Simulation summary

1. Rh2BaGeAs in I4mm, #107: r²SCAN bulk modulus 78 GPa
2. AlGa2Y2 in P4/mbm, #127: r²SCAN bulk modulus 79 GPa
3. rhombohedral cobalt hexafluorozirconate: r2SCAN+U bulk modulus 11 GPa
4. WSi2P4 in R3m, #160: r²SCAN bulk modulus 41 GPa
5. CuY6Lu5O18 in Cm, #8: r²SCAN bulk modulus 150 GPa
6. Cs2Se2S in Pmc2_1, #26: r²SCAN bulk modulus 11 GPa
7. CuGaGeTe4 in I-4: r2SCAN+rVV10 bulk modulus 40 GPa
8. Ti2Cu2Tb2Ba2O11 in P4/mmm, #123: r²SCAN bulk modulus 146 GPa
9. Ga2GeTe in I-42d, #122: r2SCAN+rVV10 bulk modulus 56 GPa
10. GaAlNb4 in Cmmm, #65: PET-OMat-S (machine-learned potential) bulk modulus 150 GPa
11. CoNi2O4 spinel in Fd-3m, #227: r²SCAN bulk modulus 211 GPa
12. AuTa2S4 in Imm2: r²SCAN bulk modulus 74 GPa
13. In2Ag2GeO6 in C2/m, #12: r²SCAN bulk modulus 91 GPa
14. zinc-blende indium(III) antimonide in F-43m, #216: PET-OMAD, Reuss's bound at 300 K, on a structure that the potential relaxed and DFT didn't bulk modulus 39 GPa; vs experiment: bulk modulus 47 GPa (zincblende)
15. CuNiV2 in P4/mmm, #123: MACE-MPA-0 (machine-learned potential) bulk modulus 155 GPa
16. Sr2AuAl in R3m: PET-OMat-S (machine-learned potential) bulk modulus 19 GPa